Calculated properties

When BeMg2ZnSeTe3 [Amm2] is calculated with HSE06, the polycrystalline shear wave velocity is 2.184 km s⁻¹ and the θD^el is 239.9 K.

We ran r2SCAN on the 189Os nuclear gamma resonance (NGR) spectrum of RbOsO4F [C2/m] and found that its Os IS (vs. 189Ir source) is -3.41 mm/s.

When Mg2Co3O8 [P6_3mc] is calculated with r2SCAN+U and HSE06, the ν of the strongest IR band is 537 cm-1, the highest infrared intensity among the vibrational modes is 3482 km/mol, the total infrared intensity is 9726 km/mol and the maximum polar-mode LO frequency ωLO is 766 cm-1.

When a copper vacancy defect in Cu2HgSiTe2Se2 [C2] is calculated with HSE06, the acceptor ionization energy (0/-1) is 0.02 eV and the (0/-1) defect level below the bottom of the conduction band is 0.82 eV.